Crystal, Symmetry, System, Functional, Remark, Result
InAs (110)/CaF2 (110), -, -, r²SCAN+rVV10 with HSE06 band edges, -, valence band offset of InAs with respect to CaF2 5.84 eV; conduction band offset of InAs with respect to CaF2 -3.36 eV
Sn5S6Se4, C2/m, "2D slab, thickness 1 layer", r²SCAN+D3(BJ), -, energy of cleavage 0.29 J m-2
CaYCuTeS2, Cmcm, -, r²SCAN, -, average atomic basin volume of calcium from Bader analysis 14.6 Å³; average atomic basin volume of yttrium from Bader analysis 14.9 Å³; average atomic basin volume of copper from Bader analysis 14.2 Å³; average atomic basin volume of tellurium from Bader analysis 40.1 Å³; average atomic basin volume of sulfur from Bader analysis 31.6 Å³
IrNb2S6, C2/m, -, r²SCAN+rVV10, -, bulk modulus 46 GPa
Al5Zn2Ba, Immm, -, SOGGA11, doubtful: it includes the strain energy of another functional's geometry, heat of formation -0.20 eV per atom
La2O3/Y2O3-doped SiO2 glass (8.5 mol% La2O3 and 5.1 mol% Y2O3), -, -, r²SCAN, a learned potential made the glass, ΔEf -3.101 eV per atom
Ga2Te2Se, Cc, -, r²SCAN + SOC, -, "intrinsic S(600 K) along the σ_max axis -366 μV/K; intrinsic S(900 K) along the σ_max axis -569 μV/K; undoped Seebeck coefficient along the second-best conducting direction at 600 K -758 μV/K; undoped Seebeck coefficient along the second-best conducting direction at 900 K -262 μV/K; S (undoped, third-best conducting axis, 600 K) 279 μV/K; S (undoped, third-best conducting axis, 900 K) 218 μV/K"
Ga0.4O0.6 glass, -, "fluorine dopant on an oxygen site (FO), arithmetic mean over sites, Fermi level at EV, with respect to molecular F2 and molecular O2", HSE06, this method failed its lab check; a learned potential made the glass; only 2 of 6 sites gave a value; the carrier often lies away from the defect, defect formation energy (q = 0) 1.34 eV